DFT results

Calculations on monoclinic ZnCu₂GeTeS₃(201̄) in Cm (Ge termination above 2 S) with r2SCAN meta-GGA yield a work function of 5.36 eV.
Calculations on monoclinic YSmK₂O₄ in P2/m with r2SCAN meta-GGA yield an energy separation between the two highest valence bands of 0.00 eV.